{"formula": "tetragonal Tl3Te4Br", "sg": "P4/mmm, No. 123", "xc": "r2SCAN+rVV10", "volume of the conventional unit cell (Z = 1) [Å³]": 278.5}
{"formula": "GaAl2PBi2", "sg": "Imm2", "xc": "LDA", "volume of the conventional unit cell [Å³]": 321.2, "number of formula units Z": 2}
{"formula": "monoclinic Na2BiCu4O8", "sg": "P21/c, No. 14", "xc": "r2SCAN", "volume of the conventional unit cell (Z = 2) [Å³]": 373.5}
{"formula": "Mo2SeTe3", "sg": "P3m1", "xc": "r2SCAN+D3(BJ)", "volume of the conventional unit cell [Å³]": 144.6, "number of atoms in the cell": 6}
{"formula": "monoclinic potassium hexafluoronickelate(III)", "sg": "P21/c, No. 14", "xc": "r2SCAN+U", "volume of the conventional unit cell [Å³]": 316.2, "number of atoms in the cell": 20}
{"formula": "WO3", "sg": "Cmcm", "xc": "PBE+D3(BJ)", "volume of the conventional unit cell (16 atoms) [Å³]": 261.2}
{"formula": "CdSn5Te6", "sg": "C2/m", "xc": "BEEF-vdW", "volume of the conventional unit cell (Z = 2) [Å³]": 799.8}
{"formula": "AlB4P4Sb", "sg": "I-4", "xc": "PET-OMat-S (machine-learned potential)", "volume of the conventional unit cell [Å³]": 290.8, "number of atoms in the cell": 20}
{"formula": "MnCo5", "sg": "P4/mmm", "xc": "MEAM (force field)", "volume of the conventional unit cell [Å³]": 67.08, "number of atoms in the cell": 6}
{"formula": "CePa2Pu3P6", "sg": "C2/m", "xc": "r2SCAN", "volume of the conventional unit cell [Å³]": 558.7, "number of atoms in the cell": 24}
{"formula": "tetragonal Pd5GeSi", "sg": "P4/mmm, No. 123", "xc": "r2SCAN", "volume of the conventional unit cell (7 atoms) [Å³]": 104.6}
{"formula": "monoclinic trivanadium tetrasulfide", "sg": "C2/m, No. 12", "xc": "MACE-MPA-0 (machine-learned potential)", "volume of the conventional unit cell (14 atoms) [Å³]": 214.4}
{"formula": "Na2BaP2", "sg": "I4/mmm", "xc": "SCAN", "volume of the conventional unit cell [Å³]": 245.7, "number of atoms in the cell": 10}
{"formula": "orthorhombic Sr4Pd3Au5Sn2Ge6", "sg": "Fmm2, No. 42", "xc": "PET-OMAD-S (machine-learned potential)", "volume of the conventional unit cell (80 atoms) [Å³]": 1692}
{"formula": "anti-Ruddlesden–Popper Ca4As2O", "sg": "I4/mmm", "xc": "PET-OMAD-S (machine-learned potential)", "volume of the conventional unit cell [Å³]": 309.3, "number of atoms in the cell": 14}
{"formula": "LaIrPF", "sg": "P4/nmm", "xc": "r2SCAN", "volume of the conventional unit cell [Å³]": 135.8, "number of formula units Z": 2}